DFT results

Crystal, Symmetry, System, Functional, Result
Li3BaZn2, P-3m1, -, r2SCAN, theoretical band gap 0.00 eV
CoNiSi2, Pmc21, "(010) facet, film 17.5 angstroms in thickness", PBE, mean distance to the nearest neighbour 2.263 Å; distance between the film's outermost nuclei 16.50 Å; shortest distance between two atoms 2.208 Å
ordered Hg0.5Cd0.5Se, R3m, -, LDA, volume 27.8 Å³ per atom
ZrBrCl, C2/m, -, r2SCAN+rVV10, net moment 0.00 μB per atom